Simulation summary

We ran r2SCAN+rVV10 on NbKOI4 (C2, No. 5) and found that its energy above hull is 11 meV/atom, its cohesive energy is 3.67 eV/atom, its density is 4.74 g/cm³ and its formation energy with spin-orbit coupling is -1.326 eV/atom.
We ran r2SCAN on TlIr2F11 (Ibam) and found that its energy above hull is 20 meV/atom, its cohesive energy is 3.58 eV/atom, its density is 5.33 g/cm³ and its formation energy with spin-orbit coupling is -1.728 eV/atom.
We ran r2SCAN+U+rVV10 on NiTlRbBr6 (P312, No. 149) and found that its energy above hull is 42 meV/atom, its density is 4.48 g/cm³ and its formation energy with spin-orbit coupling is -0.893 eV/atom.
When Sr3Ge2P4 (P21/c, No. 14) is calculated with r2SCAN+rVV10, the energy above hull is 0.0 meV/atom, the cohesive energy is 4.09 eV/atom and the density is 3.90 g/cm³.
Experimentally, PbTe (B1, Fm-3m) has a formation enthalpy of -73.2 kJ/mol (298 K). Experimentally, PbTe (Fm-3m) has a cohesive energy of 465 kJ/mol (heats of formation). Experimentally, PbTe (cubic, Fm-3m) has a density of 8219 kg/m³ (300 K). We ran r2SCAN+rVV10 on PbTe (Cm, No. 8) and found that its energy above hull is 85 meV/atom, its cohesive energy is 3.21 eV/atom, its density is 7.90 g/cm³ and its formation energy with spin-orbit coupling is -0.335 eV/atom.
We ran r2SCAN+rVV10 on YbIF (P-62m, No. 189) and found that its energy above hull is 319 meV/atom, its cohesive energy is 4.16 eV/atom, its density is 5.42 g/cm³ and its formation energy with spin-orbit coupling is -2.589 eV/atom.
We ran r2SCAN+U on SrGd2Co2O7 (P21) and found that its energy above hull is 38 meV/atom and its density is 7.21 g/cm³.
When ordered Rb1.5K0.5SeO3 (P-3m1, No. 164) is calculated with r2SCAN, the energy above hull is 0.0 meV/atom, the cohesive energy is 3.70 eV/atom and the density is 3.65 g/cm³.
We ran r2SCAN+rVV10 on C12H24Al2F12N24Zn3 (R-3, No. 148) and found that its energy above hull is 97 meV/atom, its cohesive energy is 4.53 eV/atom and its density is 2.10 g/cm³.
We ran r2SCAN+rVV10 on La8Ir3PTe3 (R-3m) and found that its energy above hull is 94 meV/atom, its cohesive energy is 5.76 eV/atom, its density is 7.33 g/cm³ and its formation energy with spin-orbit coupling is -1.234 eV/atom.
We ran r2SCAN+rVV10 on CeAu2Br6 (C2/c) and found that its energy above hull is 87 meV/atom, its cohesive energy is 3.28 eV/atom, its density is 5.93 g/cm³ and its formation energy with spin-orbit coupling is -0.947 eV/atom.
We ran r2SCAN+U on CaCr4(PO4)4 (P1) and found that its energy above hull is 96 meV/atom and its density is 3.40 g/cm³.
We ran r2SCAN on CuPS3 (C2/m, No. 12) and found that its energy above hull is 65 meV/atom, its cohesive energy is 3.47 eV/atom and its density is 2.95 g/cm³.
When MoBaCl6 (R-3, No. 148) is calculated with r2SCAN+U+rVV10, the energy above hull is 48 meV/atom and the density is 3.29 g/cm³.
When ZrLiKSe3 (P21/m, No. 11) is calculated with r2SCAN+rVV10, the energy above hull is 11 meV/atom, the cohesive energy is 4.33 eV/atom and the density is 4.05 g/cm³.
We ran r2SCAN+U on rosiaite-type MnSb2O6 and found that its energy above hull is 27 meV/atom, its density is 5.96 g/cm³ and its formation energy with spin-orbit coupling is -1.755 eV/atom.
We ran r2SCAN+rVV10 on C5H8Cu2N4 (Pna21, No. 33) and found that its energy above hull is 208 meV/atom, its cohesive energy is 4.46 eV/atom and its density is 2.16 g/cm³.
Measurements on Ce3NaGeS7 (P63) find a density of 4.679 g/cm³ (hexagonal, single crystal, calculated from X-ray cell). When Ce3NaGeS7 (P63, No. 173) is calculated with r2SCAN, the energy above hull is 2 meV/atom, the cohesive energy is 4.95 eV/atom and the density is 4.51 g/cm³.
When Ta3Pb2RbO10 (P4/mmm, No. 123) is calculated with r2SCAN, the energy above hull is 26 meV/atom, the cohesive energy is 6.27 eV/atom, the density is 8.38 g/cm³ and the formation energy with spin-orbit coupling is -2.556 eV/atom.
We ran r2SCAN+rVV10 on C10H9N3 (P-1, No. 2) and found that its energy above hull is 256 meV/atom, its cohesive energy is 5.06 eV/atom and its density is 1.34 g/cm³.
We ran r2SCAN on AgAc4LiO8 (Cmmm, No. 65) and found that its energy above hull is 0.0 meV/atom, its cohesive energy is 5.83 eV/atom, its density is 8.42 g/cm³ and its formation energy with spin-orbit coupling is -2.879 eV/atom.
We ran r2SCAN+rVV10 on C12H8MnN8 (P21, No. 4) and found that its energy above hull is 234 meV/atom, its cohesive energy is 5.24 eV/atom and its density is 1.75 g/cm³.
Experiment gives BPO4 (P3121) a density of 3.069 g/cm³ (high-pressure trigonal, quartz form, X-ray density). When quartz-type BPO4 is calculated with r2SCAN, the energy above hull is 27 meV/atom, the cohesive energy is 5.94 eV/atom and the density is 3.05 g/cm³.
We ran r2SCAN+rVV10 on Eu(OH)Br·2H2O (P4/nmm, No. 129) and found that its energy above hull is 0.0 meV/atom, its cohesive energy is 3.92 eV/atom and its density is 4.43 g/cm³.
When Tm3SmLi4Te8 (R-3m, No. 166) is calculated with r2SCAN+rVV10 (remark: 4f levels left out), the energy above hull is 6 meV/atom, the density is 6.31 g/cm³ and the formation energy with spin-orbit coupling is -1.494 eV/atom.
When TiRb2I6 (Fm-3m, No. 225) is calculated with r2SCAN+rVV10, the energy above hull is 0.0 meV/atom, the cohesive energy is 2.96 eV/atom, the density is 4.54 g/cm³ and the formation energy with spin-orbit coupling is -1.246 eV/atom.
When PbLi3KO4 (P-1, No. 2) is calculated with r2SCAN, the energy above hull is 0.0 meV/atom, the cohesive energy is 3.88 eV/atom, the density is 4.97 g/cm³ and the formation energy with spin-orbit coupling is -1.659 eV/atom.
We ran r2SCAN+rVV10 on C30H32N4O2S2 (P-1, No. 2) and found that its energy above hull is 184 meV/atom, its cohesive energy is 4.90 eV/atom and its density is 1.40 g/cm³.
We ran r2SCAN on ilmenite AgSbO3 (R-3) and found that its energy above hull is 19 meV/atom, its cohesive energy is 3.92 eV/atom, its density is 6.67 g/cm³ and its formation energy with spin-orbit coupling is -1.122 eV/atom.
We ran r2SCAN+rVV10 on ordered Rb0.5K0.5MgSb (P4mm, No. 99) and found that its energy above hull is 3 meV/atom, its cohesive energy is 2.56 eV/atom, its density is 3.55 g/cm³ and its formation energy with spin-orbit coupling is -0.735 eV/atom.
We ran r2SCAN+rVV10 on AlHgTlCl4 (C2/m, No. 12) and found that its energy above hull is 92 meV/atom, its cohesive energy is 3.10 eV/atom, its density is 4.03 g/cm³ and its formation energy with spin-orbit coupling is -1.331 eV/atom.
We ran r2SCAN on Bi3O4F (P2/c, No. 13) and found that its energy above hull is 14 meV/atom, its cohesive energy is 3.90 eV/atom, its density is 8.15 g/cm³ and its formation energy with spin-orbit coupling is -1.356 eV/atom.